First-principles data

[PET-OMat-S (machine-learned potential)] full-Heusler Co2MnGa: lowest optical phonon at the zone centre (negative if imaginary) = 225.3 cm⁻¹
[SevenNet-0 (machine-learned potential)] Al6As3Sb2Bi (C2/m): lowest optical phonon at the zone centre (negative if imaginary) = 32.42 cm⁻¹